Cu₂Sr₅O₈ (No. 139)
functional: DFT-r2SCAN
shear elastic modulus: 47.9 GPa
Young modulus: 125 GPa
transverse contraction ratio: 0.30
crystallographic density D_x: 5.43 g/cm^3
bulk modulus B: 106 GPa
universal anisotropy index (5G_V/G_R + K_V/K_R − 6): 2.1

IrMn₄Nb (No. 216)
functional: DFT-r2SCAN
crystallographic density D_x: 10.1 g/cm^3

Al₃CrZr₂ (No. 194)
functional: DFT-r2SCAN
ε_2 at 0.5 eV excluding the intraband (Drude) term: 30
ε_2 at 0.75 eV excluding the intraband (Drude) term: 29
ε_2 at 1 eV excluding the intraband (Drude) term: 31
ε_2 at 1.25 eV excluding the intraband (Drude) term: 27
ε_2 at 1.5 eV excluding the intraband (Drude) term: 27
ε_2 at 2 eV excluding the intraband (Drude) term: 23

Mo₄GaSe₄S₄ (No. 216)
functional: DFT-r2SCAN
size of the Mo NMR quadrupolar coupling C_Q: 1.52 MHz
highest-frequency Mo NQR line: 0.438 MHz
electric field gradient V_zz at Se: 11.3 ×10²¹ V/m²
EFG asymmetry parameter η at the Se site: 0.05
electric field gradient V_zz at S: -4.83 ×10²¹ V/m²
EFG asymmetry parameter η at the S site: 0.22

RbKPtS2 (Imm2)
functional: r²SCAN+rVV10
energy above the convex hull: 6 meV/atom
cohesive energy E_c: 3.91 eV per atom
crystallographic density D_x: 5.14 g/cm^3
formation energy per atom including spin-orbit coupling: -1.094 eV per atom

monoclinic HfO₂, pair made of a Sn dopant on a Hf site and an O vacancy (Sn_Hf–V_O)
functional: PBE0
(0/+2) thermodynamic transition level above the valence band edge: 3.40 eV
(-1/0) thermodynamic transition level above the valence band edge: 5.06 eV
(-2/-1) thermodynamic transition level above the valence band edge: 5.46 eV

40ZnO·30SiO₂·20WO₃·10SnO₂ glass
functional: r²SCAN with HSE06's shift
remark: a learned potential made the glass
calculated Tauc gap: 4.25 eV
index of refraction at 633 nm: 1.829

Hf₂P₂O₁₂S (No. 7)
functional: r²SCAN+rVV10
formation energy from the elements: -2.76 eV per atom

Hf₃MgN₄ (No. 221)
functional: DFT-r2SCAN
calculated bandgap: 0.00 eV

Co₃Ti (No. 166)
functional: DFT-r2SCAN
net magnetization: 0.75 Bohr magnetons per atom

Mo₃Ti₃B₄ (No. 38), double counting: fixed, bands: r2scan, kelvin: 600
functional: r²SCAN+DMFT at 600 K with a fixed double counting, paramagnetic
calculated paramagnetic-phase band gap from dynamical mean-field theory: 0.0 eV
effective mass enhancement from dynamical mean-field theory: 1.09
linear specific-heat coefficient γ (DMFT, per f.u.): 6.3 mJ/(mol K²)
DMFT persistent local moment: 0.07 Bohr magnetons
instantaneous local moment (DFT+DMFT): 1.715 Bohr magnetons

carobbiite (KF)
functional: HSE06+D3
bulk modulus B: 37 GPa
measured: bulk modulus 29.3 GPa (carobbiite, isothermal, static compression)

ZrHfInLiS₆ (No. 15)
functional: DFT-HSE06
calculated minimum direct band gap: 2.06 eV

BiBO₃ (No. 14), O vacancy (V_O), Wyck. 4e, frac. coords [0.26, 0.02, 0.36]
functional: r²SCAN with HSE06 band edges
remark: further charges may be stable
ZPL position for hole capture by a center of charge 0: 2.64 eV
relaxation energy E_rel (hole capture, initial charge 0): 1.12 eV
avg. phonon energy (h⁺ capture at q = 0): 42 meV
lower bound to the Huang-Rhys S factor for hole capture at a centre in charge state 0: 26.8
classical energy barrier for hole capture by multiphonon emission at charge 0: 0.51 eV
peak emission energy E_em for hole capture at charge 0 (if radiative): 1.52 eV

monoclinic Ga₂O₃, pair made of a Cl dopant on an O site and a Fe dopant on a Ga site (Cl_O–Fe_Ga)
functional: PBE0
binding energy ((Cl_O-Fe_Ga)[+1] from Cl_O[+1] + Fe_Ga[0], energy cost of separating the pair): 0.03 eV
binding energy ((Cl_O-Fe_Ga)[0] from Cl_O[+1] + Fe_Ga[-1], energy cost of separating the pair): 0.79 eV

Al₂CuPd (No. 225), Au dopant on a Pd site (Au_Pd), sublattice concentration 1/8
functional: DFT-PBEsol
average DOS within approximately ±0.4 eV of the Fermi level: 0.207 states/eV per atom

Np₂CeK₃S₆ (No. 12)
functional: DFT-HSE06
calculated bandgap: 1.64 eV

Au4Ag (I4/m)
functional: SevenNet-l3i5 (machine-learned potential)
formation energy from the elements: -0.03 eV per atom

AgCaCl₄ (No. 109)
functional: r²SCAN+rVV10 shifted to the HSE06 gap
calculated onset energy in excess of the band gap E_g: 0.39 eV
photon energy hν at the 10 per micron onset of direct absorption: 1.75 eV
absorption coefficient at 589 nm from direct transitions: 34 per μm
photovoltaic efficiency limit of a 0.5 μm film from direct optical transitions: 20.6 %

FeSrGe₂ (No. 11)
functional: DFT-r2SCAN
44 component of the elastic stiffness tensor in Voigt notation: 54.0 GPa
55 component of the elastic stiffness tensor in Voigt notation: 21.8 GPa
66 component of the elastic stiffness tensor in Voigt notation: 31.4 GPa
15 component of the elastic stiffness tensor in Voigt notation: -10.4 GPa
25 component of the elastic stiffness tensor in Voigt notation: 11.0 GPa
35 component of the elastic stiffness tensor in Voigt notation: 11.3 GPa

SnLa₃S₆ (No. 36)
functional: r²SCAN+rVV10
mean Bader atomic volume of lanthanum: 21.2 Å^3
mean Bader atomic volume of tin: 21.6 Å^3
mean Bader atomic volume of sulfur: 30.0 Å^3

Na₃AsS₃ (No. 198), H interstitial (Hᵢ)
functional: r²SCAN with HSE06 band edges
ZPL (e⁻ capture at q = +1): 1.73 eV
classical electron capture barrier for charge state +1: 0.04 eV

Ag₂K₂CsH₅ (No. 12)
functional: DFT-PBEsol
mean bond length between the Ag site and its 5 nearest neighbours: 2.116 angstrom

Zn₄Au₂Rh (No. 139)
functional: DFT-r2SCAN
mean Bader atomic volume of rhodium: 18.7 Å^3
mean Bader atomic volume of gold: 20.3 Å^3
mean Bader atomic volume of zinc: 13.2 Å^3

BaTi11O20 (P-1)
functional: r²SCAN+U
n-type DOS effective mass: 7.3 mₑ
N_c at 300 K: 4.9e+20 cm⁻³
energy distance to the next-lowest conduction band with the same spin orientation: 0.01 eV
hole density-of-states effective mass: 12 mₑ
N_V (300 K): 9.9e+20 cm⁻³
spacing between the uppermost valence band and the next one of like spin: 0.06 eV

PbDy₃C (No. 221)
functional: DFT-r2SCAN
ε_2 at 3 eV excluding the intraband (Drude) term: 11
ε_2 at 5 eV excluding the intraband (Drude) term: 7.1

SnPbSe₂ (No. 123), (001) biaxial strain, ε = -0.8%
functional: BEEF-vdW
lowest zone-centre optic mode frequency (negative when imaginary): -63.08 cm⁻¹

Zn₆CdS₇ (No. 160), strained +5.4% in shear between [112̄0] and [0001]
functional: Stillinger-Weber (force field)
lowest zone-centre optic mode frequency (negative when imaginary): 33.21 cm⁻¹

fergusonite LaNbO4 (C2/c), +0.8% uniaxial strain along [001]
functional: DFT-PBEsol
static dielectric constant ε_0: 24.4
measured: unstrained LaNbO4 (C2/c): static permittivity 19.3 (ceramic, at microwave frequency)

LuInS2 (R3m)
functional: N12
atomic volume: 23.9 Å³/atom

Mn4Ni3Al (Imm2)
functional: DFT-r2SCAN
shear elastic modulus: 66 GPa
Young modulus: 171 GPa

K2SiCl6 (Fm-3m)
functional: DFT-PBEsol
ν (Hill average): 0.267
longitudinal wave velocity of the polycrystalline aggregate: 3.374 km s⁻¹
isotropic aggregate V_S: 1.902 km s⁻¹
θ_D from elastic constants: 216.7 K